First-principles data

Q: What does RPBE give for the (112) Pt6AlSn surface (P4/mmm, #123)?
A: The CO adsorption energy using the revised PBE functional of Hammer, Hansen and Nørskov is -1.54 eV.